compound; space group; functional; formation energy [eV per atom]
AgIn2MoS2; P-6m2, #187; r2SCAN+rVV10; -0.42
CrGe3; P-3m1, #164; r2SCAN; 0.12